With r²SCAN, we obtain for Rh₂SnTi (#51) a unit cell volume (8 atoms) of 128.0 Å³. With r²SCAN, we obtain for C₃V₄ (#65) a unit-cell volume of 138.2 Å³, a number of atoms in the cell of 14 and a volume per atom of 9.870 Å³. Calculations on Bi₂CdSr₂ (#36) with r²SCAN yield a volume of the unit cell (Z = 4) of 715.0 Å³. With r2SCAN+rVV10, we obtain for cesium dibromochloride (#10) a conventional cell volume (Z = 12) of 1745 Å³ and a volume per atom of 36.36 Å³. Calculations on MgTa2O6 (Pm-3) with r2SCAN+rVV10 yield a cell volume (36 atoms) of 432.4 Å³. Calculations on ordered Hf₀.₅Ti₀.₅Ge (#10) with GAM yield a volume of the unit cell of 67.10 Å³, a number of atoms in the cell of 4 and a volume per atom of 16.77 Å³. With r²SCAN, we obtain for lanthanum tantalate (#65) a volume of the conventional unit cell (Z = 2) of 177.5 Å³. With SevenNet-l3i5 (machine-learned potential), we obtain for Zr2Ni2GaSb (I-42d) a unit cell volume of 449.7 Å³, a number of atoms in the cell of 24 and a volume per atom of 18.74 Å³. Calculations on Hf3SnH (Pm-3m) with MACE-MPA-0 (machine-learned potential) yield a volume of the unit cell of 87.26 Å³ and a number of formula units Z of 1. Calculations on Mg₄Mn₅O₁₈Te₃ (#2) with HSE06 yield a unit-cell volume of 697.2 Å³, a number of atoms in the cell of 60 and a volume per atom of 11.62 Å³. With r2SCAN+D3(BJ), we obtain for α-titanium(III) oxide a unit cell volume (hexagonal axes) of 306.3 Å³ and a number of atoms in the cell of 30. Calculations on BCT-zinc oxide with BLYP yield a conventional cell volume of 105.4 Å³, a number of formula units Z of 4 and a volume per atom of 13.17 Å³. With WC, we obtain for CHfNTi (#156) a volume of the conventional unit cell of 43.59 Å³ and a number of atoms in the cell of 4. With r²SCAN, we obtain for zircon-type scandium vanadate (#141) a unit cell volume (24 atoms) of 283.4 Å³. With SevenNet-l3i5 (machine-learned potential), we obtain for F₅K₂P (#107) a volume of the conventional unit cell (16 atoms) of 281.9 Å³ and a volume per atom of 17.62 Å³. Calculations on bismuth oxytelluride (#12) with PBEsol yield a cell volume of 198.8 Å³ and a number of formula units Z of 2. Calculations on Ti2V3Mo (R-3m) with SevenNet-0 (machine-learned potential) (remark: doubtful: it relaxed to a cell whose proportions differ from the given one's by over 8%) yield a cell volume V (hexagonal axes, 18 atoms) of 277.0 Å³ and a volume per atom of 15.39 Å³. With r²SCAN, we obtain for Cr3Ir5 (Cmmm) a cell volume (Z = 2) of 219.5 Å³. Calculations on SiS2 (P42/nmc) with r2SCAN+D3(BJ) yield a unit cell volume (6 atoms) of 124.2 Å³. Calculations on BrCl₃CsMgRb (#107) with PET-OMAD-S (machine-learned potential) yield a conventional cell volume of 426.8 Å³, a number of atoms in the cell of 14 and a volume per atom of 30.48 Å³. Calculations on L12 Fe₃Pt (#221) with PET-OMat-S (machine-learned potential) yield a volume of the conventional unit cell (4 atoms) of 52.23 Å³. Calculations on rock salt zirconium nitride with PBEsol yield a volume of the unit cell (Z = 4) of 94.50 Å³ and a volume per atom of 11.81 Å³. Calculations on C₈H₅ClN₄ (#2) with r2SCAN+D4 yield a cell volume V of 401.0 Å³ and a number of formula units Z of 2. With MACE-MPA-0 (machine-learned potential), we obtain for Ba₅Bi₂OSe (#123) a volume of the conventional unit cell of 351.9 Å³ and a number of formula units Z of 1. With r²SCAN, we obtain for ZrNbB4 (P6/mmm) a cell volume of 58.38 Å³ and a number of formula units Z of 1. With PBE, we obtain for AgBiCuSn (#156) a unit cell volume of 92.35 Å³ and a number of formula units Z of 1. Calculations on ordered Cs₀.₅Li₁.₅S (#115) with PBEsol yield a conventional cell volume (6 atoms) of 139.1 Å³. With HSE06, we obtain for Ga₂Hf (#191) a conventional cell volume of 52.24 Å³, a number of formula units Z of 1 and a volume per atom of 17.41 Å³. With BEEF-vdW, we obtain for Lu₆O₁₂W (#148) a unit cell volume (hexagonal axes) of 759.9 Å³ and a number of atoms in the cell of 57. Calculations on Mg₂O₄Pd (#65) with PBEsol yield a cell volume of 151.9 Å³, a number of atoms in the cell of 14 and a volume per atom of 10.85 Å³. Calculations on Al₂PSbZr₄ (#6) with PBE yield a conventional cell volume of 159.0 Å³ and a number of formula units Z of 1. Calculations on ordered W₀.₄Mo₀.₆N (#187) with r²SCAN yield a unit cell volume of 101.9 Å³, a number of atoms in the cell of 10 and a volume per atom of 10.19 Å³.